Calculated properties

Q: What does r2SCAN give for Ag4 Bi1 Mg1 in F-43m, cubic?
A: The plasma frequency is 5.56 eV, the vF,rms is 7.96 ×10⁵ m/s and the ρ0λ product is 13.7 ×10⁻¹⁶ Ω m².

Q: What does r2SCAN give for Cr2 Pa1 S6 Tl3 in C2/m, monoclinic?
A: The plasma frequency is 1.91 eV, the vF,rms is 3.05 ×10⁵ m/s, the ρ0λ product is 57.0 ×10⁻¹⁶ Ω m², the ωp,min is 0.46 eV, the largest intraband plasma frequency is 2.36 eV and the ρλ product along the best axis is 38.2 ×10⁻¹⁶ Ω m².

Task: estimate the r2SCAN+U+rVV10 result for Ti2VCl6 in C2/m.
Answer: AFM–PM transition temperature TN 48 K, magnetic transition temperature (MFA) 126 K, TCW -178 K, spin-wave bandwidth 38 meV, highest magnon speed 16 km s⁻¹ and min. magnon speed 2.2 km s⁻¹

Task: estimate the r2SCAN result for a film of CrB on Si(001).
Answer: interfacial energy 1.83 J m-2

Q: What does r2SCAN give for migration of the W interstitial in lanthanum aluminum oxide (LaAlO3) (rhombohedral, doubly positive, unpaired electrons: 2) (remark: If the spin changes on the way, to 0 unpaired electrons, the barrier in r2SCAN could be as low as 1.05 eV, or lower if opposite spins part; If the spin changes on the way, to 0 unpaired electrons, the barrier in HSE06 could be as low as 1.02 eV, or lower if opposite spins part; this method missed its lab check)?
A: The E_mig for diffusion along [1 2 -1] is 1.50 eV.

Q: What does r2SCAN with HSE06 band edges give for As vacancy in CdGa4As4Se in R3m (site 3a at 0 0 0.05) (remark: further charges may be stable)?
A: The (3+/1+) CTL above the VBM is 0.07 eV, the (3+/1+) CTL below the CBM is 1.04 eV, the (1+/0) CTL above the VBM is 0.59 eV, the (1+/0) CTL below the CBM is 0.52 eV, the (0/1−) CTL above the VBM is 0.75 eV and the (0/1−) CTL below the CBM is 0.36 eV.

Task: estimate the r2SCAN result for Al1 N1 O1 Zn1 in Pca2_1, orthorhombic (at 600 K).
Answer: κph 8.9 W/(m K), lattice thermal conductivity κ_pure of isotopically pure material 9.2 W/(m K), κL at 100 nm grain size 6.3 W/(m K), lattice component of thermal diffusivity 2.9 mm²/s, isochoric heat capacity per unit volume 3.10 MJ/(m³ K) and specific-heat-weighted anharmonic phonon linewidth in percent of frequency 1.7

Q: What does r2SCAN+U give for Fe3 Li5 Mn2 O10 in P-1, triclinic?
A: The Vzz(Mn) is -1.82 ×10²¹ V/m², the EFG asymmetry parameter η at the Mn site is 0.70, the Mn quadrupolar coupling constant CQ (absolute value) is 14.5 MHz and the highest NQR transition frequency for Mn is 4.03 MHz.

Q: What does r2SCAN give for Ga1 S6 Y3 in Cmc2_1, orthorhombic?
A: The Kurtz–Perry effective second-harmonic generation coefficient dKP is 6.67 pm/V, the largest nonlinear optical coefficient d with fundamental and second harmonic polarised in the same direction is 9.89 pm/V and the Miller's rule coefficient Δ is 0.056 pm/V.

Q: What does r2SCAN give for VMnCoPt in Pmmm?
A: The elastic constant C11 is 224 GPa, the elastic constant C12 is 104 GPa, the elastic constant C13 is 147 GPa, the elastic constant C22 is 233 GPa, the elastic constant C23 is 127 GPa and the elastic constant C33 is 269 GPa.

Task: estimate the optB86b-vdW result for Co1 Mo6 Ru1 in Pm-3, cubic.
Answer: net magnetic moment μ 0.14 μB/atom

Task: estimate the r2SCAN shifted to the HSE06 gap result for Au1 C1 K1 O3 in Ibca, orthorhombic.
Answer: energy at which direct absorption first reaches 1 per micrometre 3.82 eV, calculated blueshift of the absorption onset from the bandgap 0.62 eV, energy at which direct absorption first reaches 10 per micrometre 3.88 eV, optical absorption coefficient for vertical transitions at a wavelength of 589 nm 0.00 per μm and ideal solar cell efficiency for a 0.5 μm thick absorber with direct absorption only 0.2 %

Q: What does r2SCAN+rVV10 give for Cs3 S11 Ta2 in P2_1/c, monoclinic?
A: The closest S–S contact distance is 2.08 Å, the shortest Ta–S bond length is 2.22 Å and the shortest Cs–S bond length is 3.40 Å.

Task: estimate the r2SCAN + spin-orbit coupling result for holes in NaBa3TaO6 in R-3c (remark: The holes are so heavy that they may hop rather than move in bands, which the calculation assumes).
Answer: maximum S²σ/τ at 300 K 13 ×10¹⁰ W/(m K² s), maximum S²σ/τ at 600 K 14 ×10¹⁰ W/(m K² s) and maximum S²σ/τ at 900 K 13 ×10¹⁰ W/(m K² s)

Task: estimate the r2SCAN+rVV10 result for a-In–As–Te–Se (8 at.% In, 20 at.% As, 26 at.% Te and 46 at.% Se) (remark: a learned potential made the glass).
Answer: average Born dynamical charge of arsenic 1.88 e, average Born dynamical charge of indium 3.21 e, average Born dynamical charge of selenium -1.63 e and average Born dynamical charge of tellurium 0.44 e

Q: What does HSE06 give for ordered AgAl0.5Ga0.5O2 in R-3m, rhombohedral?
A: The second-order elastic constant C33 is 473.9 GPa, the second-order elastic constant C44 is 15.74 GPa and the ν (Hill average) is 0.348.

Q: What does HSE06 give for F5 Mg1 V1 in C2/c, monoclinic?
A: The calculated minimum direct energy gap is 3.72 eV.

Q: What does rSCAN give for H6 Pd1 Rb2 in Fm-3m, cubic?
A: The calculated Eg is 3.79 eV.

Task: estimate the r2SCAN result for Ca2Y in P-3m1 (remark: the magnetic order is undecided).
Answer: net magnetic moment μ 0.00 μB/atom

Task: estimate the PBEsol result for GaV12O6 in R-3.
Answer: net magnetic moment μ 0.00 μB/atom

Task: estimate the HSE06 result for Co1 Mg1 O6 Si2 in C2/c, monoclinic.
Answer: calculated Eg 4.53 eV

Task: estimate the r2SCAN result for ordered PdIn0.75Ga0.25 in P4/mmm, tetragonal.
Answer: Im ε_inter at ħω = 3 eV 8.7 and Im ε_inter at ħω = 5 eV 7.3

Q: What does r2SCAN+rVV10 give for As3 Rb4 in Cmcm, orthorhombic?
A: The calculated Eg is 0.31 eV.

Task: estimate the SCAN result for C2 Si1 W1 in P6_3mc, hexagonal.
Answer: calculated Eg 0.00 eV